Computed values

r2SCAN gives CuPtSbSe3 (P2_12_12_1, No. 19) a mean net atomic charge of Cu from Bader analysis of 0.43 e, a mean net atomic charge of Pt from Bader analysis of -0.06 e, a mean net atomic charge of Sb from Bader analysis of 0.94 e and a mean net atomic charge of Se from Bader analysis of -0.43 e.
r2SCAN+rVV10 gives CrF2S6 (C2/m, No. 12) a mean net atomic charge of Cr from Bader analysis of 1.56 e, a mean net atomic charge of S from Bader analysis of 0.00 e and a mean net atomic charge of F from Bader analysis of -0.78 e.
r2SCAN gives BaCu2S2 (Pnma, No. 62) a mean net atomic charge of Ba from Bader analysis of 1.40 e, a mean net atomic charge of Cu from Bader analysis of 0.41 e and a mean net atomic charge of S from Bader analysis of -1.11 e.
r2SCAN gives Ag7AlF12 (P-1, No. 2) a mean net atomic charge of Ag from Bader analysis of 0.92 e, a mean net atomic charge of Al from Bader analysis of 2.63 e and a mean net atomic charge of F from Bader analysis of -0.76 e.